{"formula": "Mg1 Ni1 O7 P2", "sg": "C2", "case": "oxygen-site arsenic (site 1 of 4), substituted fraction x = 1/21", "xc": "revTPSS", "total spin moment ms of the cell [μ_B]": 7, "highest spin magnetic moment among all atomic sites [μ_B]": 1.690}